Computed values

1. In₃PtNi₂Y₃ (P6̄2m): DFT-r2SCAN reflectance (450 nm) 55 %, reflectance (550 nm) 53 %, reflectance (633 nm) 47 %, reflectance (650 nm) 48 %